DFT results

Crystal, Space group, System, Method, Remark, Result, measured
RbCaSnCl5, No. 15, -, r²SCAN+rVV10, -, average Rb Bader charge 0.88 e; average Ca Bader charge 1.61 e; average Sn Bader charge 1.32 e; average Cl Bader charge -0.76 e, -
Ba4Ga4SnSe12, No. 114, using the r2SCAN-rVV10 relaxed structure, G₀W₀@r²SCAN, -, theoretical smallest direct gap 2.92 eV, band gap 2.16 eV (tetragonal)
Mg2VPt3Sb3, No. 9, -, r²SCAN, -, mean atomic volume 20.1 Å³/atom, -
Cu3MoO3, No. 25, -, r²SCAN, -, ρ 6.30 g/cm3; energy relative to competing phases 53 meV atom⁻¹; cohesive energy 4.83 eV/atom; D(E_F) 0.20 per eV per atom, -
K3GaO3, No. 12, (110)-oriented surface, r²SCAN, -, specific surface energy 0.48 J m-2, -
HoAuPb, F-43m, 197Au Mössbauer spectrum, r²SCAN, -, nuclear quadrupole splitting of Au 0.00 mm/s, -
CaCo2O6, No. 162, "+2.25% [11-20] uniaxial strain, lateral dimensions fixed", r²SCAN, "doubtful: the cells may differ in a second way, such as a distortion that only some of them made, so their differences needn't come from the stated change", wavenumber of the lowest-lying optical phonon at the Brillouin zone centre (negative if imaginary) -296.8 cm⁻¹, -
Ti3Nb3Sn2, R32, -, r²SCAN, -, bulk modulus K 143 GPa, -
Cu3Sb0.5Fe0.5S4, No. 121, randomly mixed alloy, r²SCAN, -, mixing energy -0.8 meV atom⁻¹; interaction parameter Ω -0.024 eV per shared site; total spin moment per atom 0.19 μB/atom; ρ 4.58 g/cm3; excess volume over the linear Vegard interpolation between end members -0.1 %, -
CsPbFe2Br8, No. 8, -, r²SCAN+U+rVV10 shifted to the HSE06 gap, -, theoretical absorption onset relative to the band gap 0.06 eV; optical absorption edge at 10 μm⁻¹ (direct transitions only) 3.18 eV; direct absorption coefficient at 589 nm 0.39 per μm; maximum theoretical PV efficiency for a 0.5-micrometer-thick absorber (direct absorption only) 15.3 %, -
K2GdF5, Pnma, at 300 K, r²SCAN, -, frequency ω at which the normalized cumulative κ_L reaches 50% 42 cm⁻¹; frequency ω at which the normalized cumulative κ_L reaches 90% 143 cm⁻¹, -
MoAl5, No. 167, "point defect Fe_Al (next to 9 Al and 3 Mo), dopant: Fe, 10%", HSE, -, N(E) within ~0.4 eV of E_F 0.214 states/eV per atom; degree of spin polarisation around E_F -37.18 %; total magnetic moment per cell 3.837 μ_B; largest single-site spin moment (m_max) 3.192 μ_B, -
V3S4 (trivanadium tetrasulfide), No. 176, "(0001)-oriented surface, top layer V3S4, then V3S4", r²SCAN, -, specific surface energy 0.87 J m-2, -
CaNi2Al3, No. 191, -, r²SCAN, -, bulk resistivity times mean free path along the axis where the product is largest 12.2 ×10⁻¹⁶ Ω m², -
ZnFeAlO4, No. 74, -, r²SCAN+U and HSE06, -, electronic contribution to the dielectric constant 3.94; ionic dielectric constant 7.55; real part of the refractive index 1.99; optical anisotropy Δn 0.096; R (below E_g) 0.109; electronic polarisability 8.35 Å³ per formula unit, -
TlWSbO6, Ima2, -, r²SCAN + spin-orbit coupling, -, hole-band spin splitting 2 meV; conduction-band spin splitting 110 meV; spin-splitting coefficient α_CB 0.55 eV Å, -